Calculated properties

AM05+U run on MgIn2ZnF6 (Fm-3m) finished: cell volume = 536.9 Å³, number of formula units Z = 4, volume per atom = 13.42 Å³
r²SCAN+rVV10 run on K5AuI4 (I4/mmm) finished: conventional cell volume = 833.8 Å³, number of atoms in the cell = 20
SevenNet-l3i5 (machine-learned potential) run on monoclinic SnPbGe3Si (Cm, No. 8) finished: unit cell volume (Z = 2) = 334.8 Å³, volume per atom = 27.90 Å³
HSE06 hybrid DFT run on MoCo2 (Fd-3m) finished: volume of the conventional unit cell (24 atoms) = 300.1 Å³
GGA-PBEsol run on orthorhombic IrNiSi2 (Pmc2_1, No. 26) finished: cell volume (8 atoms) = 103.9 Å³
r2SCAN meta-GGA run on triclinic IrIn8Bi2 (P-1, No. 2) finished: unit cell volume = 299.9 Å³, number of formula units Z = 1
GGA-PBE run on tetragonal Pd2MnSn (P4/mmm, No. 123) finished: cell volume (4 atoms) = 67.52 Å³
GGA-PBEsol run on scheelite CaWO4 finished: unit-cell volume (Z = 4) = 307.0 Å³